DFT results

compound & symmetry & functional & VRH shear modulus G [GPa] & polycrystalline Young's modulus (Hill) [GPa] & frequency of the highest optical mode at Γ in the computed cell [cm⁻¹] & E − E(Pm$\bar{3}$ ordering) [meV/atom] & VRH Poisson's ratio & polycrystalline longitudinal elastic wave velocity v$_l$ [km s⁻¹] \\
\hline
AlSnV$_6$ & P3, #143 & PET-MAD-S 1.6 (machine-learned potential) & 38.61 & 106.9 & 382.5 & -8.763 & 0.385 & 5.637 \\